DFT (r2SCAN) run on aluminum monotelluride (space group Fm3̄m) finished: unit cell volume = 199.6 Å³, number of formula units Z = 4
WC run on NbTi₂Si₂C₅ (space group P3m1) finished: unit cell volume = 122.4 Å³, number of atoms in the cell = 10
PET-MAD-S 1.6 (machine-learned potential) run on body-centered cubic rubidium finished: unit cell volume = 187.3 Å³, number of atoms in the cell = 2
DFT-PBEsol run on Fe₃Zn (space group Fm3̄m) finished: unit cell volume = 185.8 Å³, number of formula units Z = 4
DFT-PBEsol run on LiNbO3 (space group C2/m) finished: unit cell volume = 238.9 Å³, number of atoms in the cell = 20, volume per atom = 11.95 Å³
PET-MAD-S 1.6 (machine-learned potential) run on Y5Si3H (space group P63/mcm) finished: unit cell volume (18 atoms) = 391.5 Å³
MACE-MPA-0 (machine-learned potential) run on La₂RuInO₆ (space group I4/m) finished: unit cell volume = 268.6 Å³, number of formula units Z = 2
DFT (r2SCAN) run on LuPt2Si (space group Pnma) finished: unit cell volume (16 atoms) = 269.3 Å³
DFT (r2SCAN) run on In₅Cl₃I₂ (space group C2/m) finished: unit cell volume = 724.4 Å³, number of formula units Z = 2
DFT (r2SCAN) run on Zr4GeSi7 (space group P-1) finished: unit cell volume (24 atoms) = 406.6 Å³, volume per atom = 16.94 Å³
PET-MAD-S 1.6 (machine-learned potential) run on Mo₂CuAl₉ (space group P312) finished: unit cell volume = 178.3 Å³, number of atoms in the cell = 12
DFT (r2SCAN) run on Co₂Ni₃In (space group P4mm) finished: unit cell volume (24 atoms) = 289.4 Å³
TM run on GaAlPBi (space group Pmm2) finished: unit cell volume (4 atoms) = 100.8 Å³
r2SCAN+rVV10 run on Ag₂HgSnBr₆ (space group R3) finished: unit cell volume (hexagonal axes, Z = 3) = 870.3 Å³, volume per atom = 29.01 Å³
DFT (LDA) run on Si2GeSn (space group P-4m2) finished: unit cell volume = 94.17 Å³, number of atoms in the cell = 4, volume per atom = 23.54 Å³
revPBE+D3 run on niobium finished: unit cell volume = 34.02 Å³, number of atoms in the cell = 2
PET-OMat-S (machine-learned potential) run on Ti₃Mo₃Co₇ (space group R3m) finished: unit cell volume (hexagonal axes) = 496.1 Å³, number of formula units Z = 3
DFT (r2SCAN) run on RbCd₄P₂As (space group R3̄m) finished: unit cell volume (hexagonal axes) = 625.4 Å³, number of atoms in the cell = 24, volume per atom = 26.06 Å³
r2SCAN+D3(BJ) run on SrSnO₂ (space group P4mm) finished: unit cell volume (Z = 1) = 67.26 Å³, volume per atom = 16.82 Å³
r2SCAN+rVV10 run on RbInPaCl6 (space group P-31c) finished: unit cell volume (Z = 2) = 614.7 Å³, volume per atom = 34.15 Å³
DFT-PBEsol run on K₃ScH₄F₂ (space group P1̄) finished: unit cell volume = 175.7 Å³, number of atoms in the cell = 10, volume per atom = 17.57 Å³
DFT (r2SCAN) run on Ag₆InSi (space group P4/mmm) finished: unit cell volume (8 atoms) = 140.2 Å³
r2SCAN+rVV10 run on titanium(IV) carbonate (space group Pa3̄) finished: unit cell volume (Z = 4) = 418.7 Å³, volume per atom = 11.63 Å³
hybrid DFT (HSE06) run on MgHfPd2 (space group Fm-3m) finished: unit cell volume = 273.2 Å³, number of atoms in the cell = 16, volume per atom = 17.07 Å³